Computed values

the Bethe-Salpeter equation (on r2SCAN's bands) gives Rb3RhF6 (Fm-3m) a ΔE_ST of 601.6 meV and a BSE binding energy of the lowest singlet exciton of 4.745 eV.